Computed values

MgCoP₄O₁₂ (space group C2/c, no. 15), at a temperature of 600 K by r2SCAN+U -> percentage ratio of third-order to harmonic forces under classical thermal sampling 18
KLuO₂ (space group R-3m, no. 166), at a temperature of 300 K by r2SCAN -> percentage ratio of third-order to harmonic forces under classical thermal sampling 18, percentage of the inverse lifetime of heat-carrying phonons due to four-phonon collisions 8, percentage contribution of tunneling to thermal conductivity 1
TlCrP₂O₇ (space group P2₁/c, no. 14), at a temperature of 300 K by r2SCAN+U -> percentage ratio of third-order to harmonic forces under classical thermal sampling 13, percentage of the inverse lifetime of heat-carrying phonons due to four-phonon collisions 16, percentage contribution of tunneling to thermal conductivity 30
wollastonite (CaSiO3) (space group P-1), at 300 K by r2SCAN -> percentage ratio of third-order to harmonic forces under classical thermal sampling 14, percentage of the inverse lifetime of heat-carrying phonons due to four-phonon collisions 9, percentage contribution of tunneling to thermal conductivity 13
Ca₃YRhO₆ (space group R-3c, no. 167), at a temperature of 300 K by r2SCAN -> percentage ratio of third-order to harmonic forces under classical thermal sampling 14, percentage of the inverse lifetime of heat-carrying phonons due to four-phonon collisions 12, percentage contribution of tunneling to thermal conductivity 17
Sr₄Hf₃SnO₁₂ (space group P-1, no. 2), at a temperature of 300 K by r2SCAN -> percentage ratio of third-order to harmonic forces under classical thermal sampling 14, percentage of the inverse lifetime of heat-carrying phonons due to four-phonon collisions 10, percentage contribution of tunneling to thermal conductivity 14
Ag2MgGeS4 (space group Pmn21), at 300 K by r2SCAN -> percentage ratio of third-order to harmonic forces under classical thermal sampling 22, percentage of the inverse lifetime of heat-carrying phonons due to four-phonon collisions 24, percentage contribution of tunneling to thermal conductivity 15
ordered BeSnAs₀.₅P₁.₅ (space group C2, no. 5), at a temperature of 300 K by r2SCAN -> percentage ratio of third-order to harmonic forces under classical thermal sampling 16, percentage of the inverse lifetime of heat-carrying phonons due to four-phonon collisions 5, percentage contribution of tunneling to thermal conductivity 0.00
zinc-blende BP, at a temperature of 600 K by r2SCAN -> percentage ratio of third-order to harmonic forces under classical thermal sampling 15, percentage of the inverse lifetime of heat-carrying phonons due to four-phonon collisions 6, percentage contribution of tunneling to thermal conductivity 0.00
La₃BeScS₇ (space group P6₃, no. 173), at a temperature of 600 K by r2SCAN -> percentage ratio of third-order to harmonic forces under classical thermal sampling 24, percentage of the inverse lifetime of heat-carrying phonons due to four-phonon collisions 10, percentage contribution of tunneling to thermal conductivity 27
η2-CuAl, at a temperature of 300 K by r2SCAN -> percentage ratio of third-order to harmonic forces under classical thermal sampling 18, percentage of the inverse lifetime of heat-carrying phonons due to four-phonon collisions 5, percentage contribution of tunneling to thermal conductivity 5
monazite-type YPO₄, at a temperature of 300 K by r2SCAN -> percentage ratio of third-order to harmonic forces under classical thermal sampling 13, percentage of the inverse lifetime of heat-carrying phonons due to four-phonon collisions 10, percentage contribution of tunneling to thermal conductivity 11
SrLa₂O₄ (space group Fd-3m, no. 227), at a temperature of 300 K by r2SCAN -> percentage ratio of third-order to harmonic forces under classical thermal sampling 17, percentage of the inverse lifetime of heat-carrying phonons due to four-phonon collisions 5, percentage contribution of tunneling to thermal conductivity 4
LaMnO₄ (space group P2₁/c, no. 14), at a temperature of 600 K by r2SCAN+U -> percentage ratio of third-order to harmonic forces under classical thermal sampling 23, percentage of the inverse lifetime of heat-carrying phonons due to four-phonon collisions 19, percentage contribution of tunneling to thermal conductivity 40
BaLa₂Sc₂O₇ (space group P4₂/mnm, no. 136), at a temperature of 600 K by r2SCAN -> percentage ratio of third-order to harmonic forces under classical thermal sampling 19, percentage of the inverse lifetime of heat-carrying phonons due to four-phonon collisions 10, percentage contribution of tunneling to thermal conductivity 42
BaLaCuS3 (space group Pnma), at 300 K by r2SCAN -> percentage ratio of third-order to harmonic forces under classical thermal sampling 20, percentage of the inverse lifetime of heat-carrying phonons due to four-phonon collisions 6, percentage contribution of tunneling to thermal conductivity 12